Sn2Ge5Se7 (C2/m) by SevenNet-l3i5 (machine-learned potential) → unit-cell volume (28 atoms) 682.9 Å³
YAuInAl4 (P4/mmm, no. 123) by r2SCAN+SOC → unit-cell volume 138.5 Å³, number of atoms in the cell 7
Sr24Sb8(BTeO2)(BO3)7 (Amm2) by r2SCANh → unit-cell volume (Z = 2) 2804 Å³
Pb2Se3S (Pm) by HSE06 → unit-cell volume 185.5 Å³, number of atoms in the cell 6, volume per atom 30.92 Å³
Hf6C5N (C2/m) by r²SCAN → unit-cell volume (Z = 2) 296.4 Å³
rutile-type ferrous fluoride by HSE06 → unit-cell volume (Z = 2) 73.86 Å³
Ta2V2CN (P3m1, no. 156) by PET-OMAD-S (machine-learned potential) → unit-cell volume 71.67 Å³, number of atoms in the cell 6, volume per atom 11.94 Å³
HfZrS3Se (P3m1) by r2SCAN+rVV10 → unit-cell volume 139.4 Å³, number of atoms in the cell 6
BiInSe2Te (R-3m, no. 166) by HSE06+D3 → unit-cell volume (hexagonal axes) 877.8 Å³, number of formula units Z 6
Mg30MnSnO32 (P4/mmm) by r2SCAN+U → unit-cell volume 617.6 Å³, number of formula units Z 1
CuIn3Sb3 (Fmm2) by PBEsol → unit-cell volume 661.9 Å³, number of atoms in the cell 28
Cu2MgSiSeS3 (Pmn21, no. 31) by r²SCAN → unit-cell volume 309.4 Å³, number of formula units Z 2
Bi2Te3 (R-3m) by LDA → unit-cell volume (hexagonal axes) 487.1 Å³, number of atoms in the cell 15
Co5GaAl4 (P4/mmm) by HSE06 → unit-cell volume 111.6 Å³, number of formula units Z 1, volume per atom 11.16 Å³
CaB6 (calcium boride) (Pm-3m, no. 221) by MS2 → unit-cell volume (7 atoms) 70.42 Å³, volume per atom 10.06 Å³
Na2TeCl4I2 (I4/m, no. 87) by SevenNet-0+D3(BJ) (machine-learned potential) → unit-cell volume (Z = 2) 576.3 Å³